Computed values

When Ge3Te4 in C2/m is calculated with r2SCAN+rVV10, the lightness in the CIE L*a*b* color space is 78, the CIELAB a* is 0.00, the CIELAB b* (+ yellow, − blue) is -6 and the colour coordinate C* (CIELAB) is 6.

When Mg2ZrCu in P4mm is calculated with DFT (r2SCAN), the lightness in the CIE L*a*b* color space is 77, the CIELAB a* is 2, the CIELAB b* (+ yellow, − blue) is -4 and the colour coordinate C* (CIELAB) is 4.

We ran DFT (r2SCAN) on SrNb2As2 in I4/mmm and found that its lightness in the CIE L*a*b* color space is 72, its CIELAB a* is 2, its CIELAB b* (+ yellow, − blue) is -2 and its colour coordinate C* (CIELAB) is 3.

We ran r2SCAN+rVV10 on Ca4Cu3Sb8 in P-4m2 and found that its lightness in the CIE L*a*b* color space is 78, its CIELAB a* is 1, its CIELAB b* (+ yellow, − blue) is 29 and its colour coordinate C* (CIELAB) is 29.

We ran DFT (r2SCAN) on Zn4NiY in P-6m2 and found that its lightness in the CIE L*a*b* color space is 76, its CIELAB a* is -1, its CIELAB b* (+ yellow, − blue) is 4 and its colour coordinate C* (CIELAB) is 4.

When YMg3Cu in Cmmm is calculated with DFT (r2SCAN), the lightness in the CIE L*a*b* color space is 86, the CIELAB a* is 0.00, the CIELAB b* (+ yellow, − blue) is 6 and the colour coordinate C* (CIELAB) is 6.

When Al6Ga12Ge in R-3 is calculated with DFT (r2SCAN), the lightness in the CIE L*a*b* color space is 92, the CIELAB a* is 1, the CIELAB b* (+ yellow, − blue) is 2 and the colour coordinate C* (CIELAB) is 2.

We ran DFT (r2SCAN) on Zn5AuBa2 in Cmcm and found that its lightness in the CIE L*a*b* color space is 85, its CIELAB a* is -1, its CIELAB b* (+ yellow, − blue) is 10 and its colour coordinate C* (CIELAB) is 10.

We ran r2SCAN+rVV10 on Sn3S4 in R-3m and found that its lightness in the CIE L*a*b* color space is 63, its CIELAB a* is -5, its CIELAB b* (+ yellow, − blue) is -12 and its colour coordinate C* (CIELAB) is 13.

When CuPt14Ge in Cmmm is calculated with DFT (r2SCAN), the lightness in the CIE L*a*b* color space is 88, the CIELAB a* is 0.00, the CIELAB b* (+ yellow, − blue) is 6 and the colour coordinate C* (CIELAB) is 6.

When CsCl-type OsZr is calculated with DFT (r2SCAN), the lightness in the CIE L*a*b* color space is 79, the CIELAB a* is -3, the CIELAB b* (+ yellow, − blue) is -1 and the colour coordinate C* (CIELAB) is 3.

When Ca2AgAl4Si3 in P-4m2 is calculated with DFT (r2SCAN), the lightness in the CIE L*a*b* color space is 78, the CIELAB a* is 2, the CIELAB b* (+ yellow, − blue) is -4 and the colour coordinate C* (CIELAB) is 5.